{"formula": "Al3SbO7", "sg": "R3m, no. 160", "xc": "PBEsol", "unit cell volume (hexagonal axes) [Å³]": 371.4, "number of atoms in the cell": 33, "volume per atom [Å³]": 11.26}
{"formula": "RbNaS", "sg": "P4/nmm, no. 129", "xc": "PBEsol+D3(BJ)", "volume of the unit cell [Å³]": 152.9, "number of formula units Z": 2}
{"formula": "LuSc3O6", "sg": "R-3", "xc": "HSE06", "cell volume (hexagonal axes, Z = 3) [Å³]": 390.0, "volume per atom [Å³]": 13.00}
{"formula": "BiCu2F6", "sg": "C2/m, no. 12", "xc": "r2SCAN", "unit cell volume [Å³]": 256.1, "number of formula units Z": 2}